Computed values

cubic PdRuLa₂ (Fm3̄m, No. 225) by PBEsol => volume of the conventional unit cell (Z = 4) 359.5 Å³, volume per atom 22.47 Å³
tetragonal Ta₂Ge (I4/mmm, No. 139) by PBEsol => volume of the conventional unit cell (Z = 2) 100.3 Å³
C18H12N2O2 (C2) by r²SCAN+D3(BJ) => volume of the conventional unit cell (68 atoms) 669.3 Å³, volume per atom 9.843 Å³
tetragonal La₅As₄S (I4/mmm, No. 139) by r²SCAN => volume of the conventional unit cell 579.1 Å³, number of atoms in the cell 20, volume per atom 28.96 Å³
HfTaC2 (R-3m) by r²SCAN+rVV10 => volume of the conventional unit cell (hexagonal axes) 140.0 Å³, number of formula units Z 3
orthorhombic CsSiBr₃ (Pmn2₁, No. 31) by r²SCAN+rVV10 => volume of the conventional unit cell (20 atoms) 737.0 Å³
trigonal Nb₂ZrHf₃N₆ (P3m1, No. 156) by PET-MAD-S 1.6 (machine-learned potential) => volume of the conventional unit cell (12 atoms) 137.8 Å³
orthorhombic PbLa₂O₅ (Pbam, No. 55) by SCAN+rVV10 => volume of the conventional unit cell (Z = 2) 224.3 Å³, volume per atom 14.02 Å³